DFT results

HSEsol run on Ga1 Ru1 Sr2 (space group R3m), at 4.5 GPa finished: average volume per atom = 27.9 A^3/atom
r2SCAN+rVV10 run on C18H16Cl2N4O2S2 (space group P-1) finished: elastic constant C44 = 14.3 GPa, elastic constant C55 = 6.4 GPa, elastic constant C66 = 9.3 GPa, elastic constant C14 = -3.8 GPa, elastic constant C15 = -1.0 GPa, elastic constant C16 = -0.1 GPa